SrCaSn (No. 216); DFT-r2SCAN; unit cell volume 471.6 Å³; number of formula units Z 4
RbCsMgBrCl3 (I4mm); DFT-PBEsol; unit cell volume 427.1 Å³; number of formula units Z 2
LiAlS2 (I-42d); B3LYP; unit cell volume (16 atoms) 324.6 Å³; volume per atom 20.29 Å³
Pd5Pt6Bi (No. 71); DFT-r2SCAN; unit cell volume 379.7 Å³; number of atoms in the cell 24